- Rh6Al2B in Fm-3m: r2SCAN formation energy -0.6 eV/atom
- HfTi2O6 in Pbcn: HSE06 static dielectric constant 43
- La6SnS5 in C2/m, recoil-free γ-ray resonance absorption by tin-119: r2SCAN+rVV10 isomer shift against CaSnO3 or SnO2 (Sn) 2.03 mm/s, quadrupole splitting (Sn) -0.07 mm/s
- Sr2PdO4 in Pbam: r2SCAN shifted to the HSE06 gap refractive index at 589 nm (along a) 2.42, refractive index at 589 nm (along b) 2.34, refractive index at 589 nm (along c) 2.67
- Ca2MgAsP in Cmc21: r2SCAN field gradient Vzz (Mg) 0.89 ×10²¹ V/m², field gradient's asymmetry (Mg) 0.54, quadrupole coupling size (Mg) 4.30 MHz, highest NQR line (Mg) 1.23 MHz, field gradient Vzz (As) 4.56 ×10²¹ V/m², field gradient's asymmetry (As) 0.61
- Pd2Au3Ga2 in C2/m: r2SCAN plasma frequency 6.68 eV, rms Fermi velocity 9.92 ×10⁵ m/s, resistivity times mean free path 11.3 ×10⁻¹⁶ Ω m², lowest plasma frequency 5.30 eV, highest plasma frequency 7.52 eV, resistivity times mean free path along best axis 9.36 ×10⁻¹⁶ Ω m²
- Li3Cu4F12 in Im-3: HSE06 computed band gap 1.0 eV
- SbB2O4F in P32: r2SCAN highest polar longitudinal frequency 1171 cm-1
- ZnSb2 in P43212: r2SCAN+rVV10 formation energy 0.0 eV/atom
- BiO2 in C2/c, +3% biaxial strain in the (001) plane: GW (G₀W₀@r2SCAN) computed band gap 2.1 eV; vs measured: unstrained BiO2 (monoclinic, C2/c): optical gap = 2.0 eV (powder, UV-Vis diffuse reflectance)
- B4C in Cm: PBE+D3 (remark: in the model cell's axes, which needn't be the real crystal's) elastic constant C11 505 GPa, elastic constant C12 103 GPa, elastic constant C13 93.9 GPa, elastic constant C33 564 GPa, elastic constant C44 204 GPa, elastic constant C66 189 GPa
- Zn3S2Se in Cmc21, (110)-oriented surface, 11.3 Å film: r2SCAN surface energy 0.5 J/m2
- BiTiNbO6 in Pna21, (110)-oriented surface: r2SCAN surface ionization energy 5.8 eV
- ScVCu4Zn2 in P4/mmm: r2SCAN electrons per atom (filled shells, Sc 3d) 2.2, band centre from the Fermi level (filled shells, Sc 3d) -2.35 eV, electrons per atom (filled shells, V 3d) 4.2, band centre from the Fermi level (filled shells, V 3d) -1.87 eV, electrons per atom (filled shells, Cu 3d) 9.7, band centre from the Fermi level (filled shells, Cu 3d) -3.49 eV
- Os/CdS(000-1) stack: r2SCAN with HSE06 band edges (remark: this method failed a lab check: a barrier's change between two contacts on one III–V crystal; this method failed a lab check: a barrier's change between two nitrides or other such compounds on Si or Ge) electron barrier 0.59 eV, hole barrier 1.58 eV; vs measured: Os on CdS: Schottky barrier for electrons = 0.53 eV (300 K, n-type, highest reported value)
- Rb2CaI3Cl in Immm: EV93 (remark: doubtful) hole mass (harmonic mean over directions) 1.787 m_e
- C18H13N3O3 in P-1: r2SCAN+rVV10 electrons per atom (filled shells, C 2p) 2.7, band centre from the valence band top (filled shells, C 2p) -5.32 eV, electrons per atom (filled shells, H 1s) 0.7, band centre from the valence band top (filled shells, H 1s) -6.43 eV, electrons per atom (filled shells, O 2p) 4.4, band centre from the valence band top (filled shells, O 2p) -4.63 eV
- BaCa(SO4)2 in P-3m1, holes: r2SCAN+SOC Seebeck coefficient at 300 K (doping 1e+18 per cm³) 670 μV/K, Seebeck coefficient at 300 K (doping 1e+19 per cm³) 472 μV/K, Seebeck coefficient at 300 K (doping 1e+20 per cm³) 276 μV/K, Seebeck coefficient at 300 K (doping 1e+21 per cm³) 103 μV/K
- In6Ga2Bi in C2/m: r2SCAN elastic constant (C11) 51.4 GPa, elastic constant (C12) 31.4 GPa, elastic constant (C13) 47.2 GPa, elastic constant (C22) 46.0 GPa, elastic constant (C23) 34.3 GPa, elastic constant (C33) 50.4 GPa
- Zr8C5N3 in R-3m: r2SCAN resistivity rise at 300 K 0.48 % per K, resistivity at 77 K 0.86 μΩ cm, resistivity of 8nm wire along best of three axes at 300 K 32 μΩ cm, current weighted mean free path at 300 K 9.9 nm, Drude lifetime at 300 K 11 fs, electronic thermal conductivity by Wiedemann Franz at 300 K 52 W/(m K)
- Sr2Pd4In5 in Fmmm: r2SCAN field gradient Vzz (Sr) 5.50 ×10²¹ V/m², field gradient's asymmetry (Sr) 0.49, quadrupole coupling size (Sr) 40.5 MHz, highest NQR line (Sr) 6.62 MHz, field gradient Vzz (Pd) -3.32 ×10²¹ V/m², field gradient's asymmetry (Pd) 0.12
- Tl2SbCl5 in C2: HSE06 computed band gap 3.0 eV
- La3Rh2Pt2Ge4 in Immm: r2SCAN volume 21 Å³/atom
- RbTiPO5 in Pna21: r2SCAN lowest optical phonon at the zone centre (negative if imaginary) 51.43 cm⁻¹